Simulation summary

ScGdY2S6 (space group C2/m, #12) / SevenNet-0 (machine-learned potential) / cell volume (20 atoms): 448.9 Å³ / volume per atom: 22.45 Å³
Th3P4 (space group R-3m, #166) / DFT (PBEsol) / cell volume (hexagonal axes): 507.8 Å³ / number of atoms in the cell: 21 / volume per atom: 24.18 Å³
antifluorite Mg2Ge / SCAN / cell volume: 256.6 Å³ / number of formula units Z: 4
PdPtBa2 (space group P21/m, #11) / DFT (PBEsol) / cell volume: 231.5 Å³ / number of formula units Z: 2
PbSe2 (space group Pa-3) / GFN1-xTB (tight binding) / cell volume: 328.8 Å³ / number of formula units Z: 4
AgSrPO4 (space group Cmcm, #63) / WC / cell volume: 385.4 Å³ / number of formula units Z: 4 / volume per atom: 13.76 Å³
NiTa2C2 (space group Immm, #71) / r2SCAN meta-GGA / cell volume (10 atoms): 104.2 Å³
Ga2Al2PBi3 (space group Amm2, #38) / r2SCAN meta-GGA / cell volume: 462.2 Å³ / number of formula units Z: 2
Cd2Zn4Se4STe (space group P1) / r2SCAN meta-GGA / cell volume: 300.1 Å³ / number of formula units Z: 1
Fe4Bi3GdO12 (space group Pm, #6) / r2SCAN meta-GGA / cell volume: 236.6 Å³ / number of atoms in the cell: 20
Ga4BAs2Sb3 (space group Imm2) / SevenNet-0+D3(BJ) (machine-learned potential) / cell volume: 467.7 Å³ / number of atoms in the cell: 20
WTa2Ti (space group P4/mmm, #123) / HISS+SOC / cell volume: 69.12 Å³ / number of atoms in the cell: 4
Al3In2As5 (space group R3m, #160) / r2SCAN+D3(BJ) / cell volume (hexagonal axes): 739.5 Å³ / number of formula units Z: 3
normal spinel Mg2SnO4 (space group Fd-3m) / TPSS / cell volume (Z = 8): 644.0 Å³
Ge7C (space group Amm2, #38) / GFN1-xTB (tight binding) / cell volume: 343.4 Å³ / number of atoms in the cell: 16
In2PtBa (space group Cmcm, #63) / r2SCAN meta-GGA / cell volume: 433.3 Å³ / number of formula units Z: 4 / volume per atom: 27.08 Å³
Sc2Eu2CAs2 (space group P-6m2, #187) / SevenNet-l3i5 (machine-learned potential) / cell volume (Z = 1): 166.8 Å³
Sn3Mg (space group Pm-3m, #221) / PET-OMat-S (machine-learned potential) / cell volume: 105.4 Å³ / number of formula units Z: 1
cubic perovskite PaKO3 / r2SCAN meta-GGA / cell volume: 82.70 Å³ / number of atoms in the cell: 5 / volume per atom: 16.54 Å³
Cu5Si (space group P-62m, #189) / r2SCAN meta-GGA / cell volume: 69.12 Å³ / number of formula units Z: 1 / volume per atom: 11.52 Å³
MgCsSiTe3 (space group P-31m, #162) / r2SCAN+rVV10 / cell volume (12 atoms): 432.8 Å³ / volume per atom: 36.07 Å³
KN3H (space group P1, #1) / HSE06 hybrid DFT / cell volume: 704.8 Å³ / number of atoms in the cell: 40 / volume per atom: 17.62 Å³
dhcp Pd (space group P63/mmc, #194) / SevenNet-0 (machine-learned potential) / cell volume (4 atoms): 61.88 Å³ / volume per atom: 15.47 Å³
InTl2I3 (space group Cmmm, #65) / DFT (PBEsol) / cell volume: 419.2 Å³ / number of atoms in the cell: 12 / volume per atom: 34.94 Å³
HfNa2Rb2Te4 (space group C222, #21) / DFT (PBEsol) / cell volume: 738.6 Å³ / number of atoms in the cell: 18
Pb2SiGe2C (space group P3m1) / MS-PBEl / cell volume: 143.9 Å³ / number of formula units Z: 1
Pb2C (space group I-4m2, #119) / HSE06 hybrid DFT / cell volume: 295.4 Å³ / number of atoms in the cell: 12
GeSiCSn (space group R3m, #160) / rev-vdW-DF2 / cell volume (hexagonal axes, Z = 6): 438.9 Å³
Al2CuNiCo (space group P3m1, #156) / EAM (force field) / cell volume: 74.51 Å³ / number of formula units Z: 1
NiV (space group P4/mmm, #123) / HSE06 hybrid DFT / cell volume: 22.94 Å³ / number of atoms in the cell: 2
HgMgS2 (space group P3m1, #156) / r2SCAN meta-GGA / cell volume: 292.2 Å³ / number of formula units Z: 3
NbNi2CoAl2 (space group Pmma) / HSE06 hybrid DFT / cell volume: 147.7 Å³ / number of atoms in the cell: 12